Calculated properties

n = 2 Ruddlesden–Popper Sr3Ti2O7, point defect Al(Ti), growth conditions giving the lowest defect formation energy / r²SCAN with HSE06 band edges / E_f(q = -1, E_F = E_VBM): 1.54 eV
MgScGaO4 (space group Imma, No. 74), point defect Al(Mg), growth conditions giving the lowest defect formation energy / r²SCAN with HSE06 band edges / E_f(q = +1, E_F = E_VBM): -2.92 eV / E_f(q = 0, E_F = E_VBM): 1.81 eV
α-iron tetraphosphide, point defect V(Fe), crystallographic site 4e at (0.14, 0.17, 0.38), synthesis conditions most favoring the defect / r²SCAN with HSE06 band edges / E_f(q = -1, E_F = E_VBM): 3.01 eV
ordered ZnTe0.2Se0.8 (space group I-4m2, No. 119), point defect N(Te), growth conditions giving the lowest defect formation energy / r²SCAN with HSE06 band edges / E_f(q = 0, E_F = E_VBM): 2.42 eV / E_f(q = -1, E_F = E_VBM): 2.51 eV
wolframite-type InVO4 (space group P2/c), O vacancy, site 4g at 0.29 0.4 0.04, in the growth that favours it most / r²SCAN with HSE06 band edges (remark: further charges may be stable) / E_f(q = +2, E_F = E_VBM): -3.22 eV / E_f(q = +1, E_F = E_VBM): -0.80 eV / E_f(q = 0, E_F = E_VBM): 1.80 eV
CuZn2AlTe4 (space group I-42m, No. 121), point defect Mg(Cu), growth conditions giving the lowest defect formation energy / r²SCAN+rVV10 with HSE06 band edges / E_f(q = +1, E_F = E_VBM): -0.26 eV / E_f(q = -1, E_F = E_VBM): 3.87 eV
CdInSbTe (space group R3m, No. 160), point defect Sb(Te), growth conditions giving the lowest defect formation energy / r²SCAN+rVV10 with HSE06 band edges / E_f(q = 0, E_F = E_VBM): 0.62 eV / E_f(q = -1, E_F = E_VBM): 0.66 eV
alpha-PbO2-type germanium dioxide, point defect O(i), growth conditions giving the lowest defect formation energy / r²SCAN with HSE06 band edges (remark: further charges may be stable) / E_f(q = +1, E_F = E_VBM): 3.97 eV / E_f(q = 0, E_F = E_VBM): 5.56 eV / E_f(q = -1, E_F = E_VBM): 10.24 eV / E_f(q = -2, E_F = E_VBM): 14.25 eV
CuAl3As2Se2 (space group P-4m2), As on Se's site, in the growth that favours it most / r²SCAN with HSE06 band edges / E_f(q = 0, E_F = E_VBM): 1.09 eV / E_f(q = -1, E_F = E_VBM): 1.52 eV
MgGa2SiAs4 (space group I-42m, No. 121), point defect Zn(Ga), growth conditions giving the lowest defect formation energy / r²SCAN with HSE06 band edges / E_f(q = 0, E_F = E_VBM): 0.98 eV / E_f(q = -1, E_F = E_VBM): 1.01 eV
ordered Mg0.75Zn0.25O (space group Cm, No. 8), point defect Mg(i), growth conditions giving the lowest defect formation energy / r²SCAN with HSE06 band edges (remark: further charges may be stable) / E_f(q = +2, E_F = E_VBM): -2.00 eV
BaCu6Ge2S8 (space group Pbcm), K on Ba's site, in the growth that favours it most / r²SCAN with HSE06 band edges / E_f(q = 0, E_F = E_VBM): 0.73 eV / E_f(q = -1, E_F = E_VBM): 0.82 eV
Mg3BN3 (magnesium boron nitride) (space group P4/mmm, No. 123), point defect V(N), 1c site (0.5, 0.5, 0), most favorable growth conditions for this defect / r²SCAN with HSE06 band edges (remark: further charges may be stable) / E_f(q = +3, E_F = E_VBM): -1.55 eV / E_f(q = +2, E_F = E_VBM): -1.41 eV / E_f(q = +1, E_F = E_VBM): -0.54 eV / E_f(q = 0, E_F = E_VBM): 0.69 eV
BaTiO3 (space group Amm2), Tb on Ba's site, in the growth that favours it most / r²SCAN with HSE06 band edges (remark: further charges may be stable; By its imaginary polar vibration the perfect crystal would distort at 0 K, and these numbers are for the undistorted form) / E_f(q = +1, E_F = E_VBM): -3.07 eV
monoclinic perovskite bismuth scandate, point defect Sn(Bi), growth conditions giving the lowest defect formation energy / r²SCAN with HSE06 band edges / E_f(q = 0, E_F = E_VBM): 2.05 eV / E_f(q = -1, E_F = E_VBM): 4.05 eV
DyPS4 (space group I41/acd, No. 142), point defect O(S), 32g (0.07, 0.0, 0.84), in the defect's most favourable growth limit / r²SCAN with HSE06 band edges / E_f(q = 0, E_F = E_VBM): 0.63 eV / E_f(q = -1, E_F = E_VBM): 3.99 eV / E_f(q = -2, E_F = E_VBM): 7.17 eV